Task: estimate the r²SCAN result for NbIr2B2 in P31.
Answer: magnetic moment per atom 0.00 Bohr magnetons per atom

Q: What does r2SCAN+D4 give for SiPCl in Pnnm?
A: The D_calc is 2.27 g/cm3 and the energy above the convex hull of competing phases is 28 meV/atom.